r2SCAN gives bismuth indate (BiInO₃) in Pna2₁ a specific heat at 300 K of 0.285 J/(g K).

r2SCAN predicts that Sc₂IrO₆ in P4₂/mnm has a specific heat at 300 K of 0.452 J/(g K).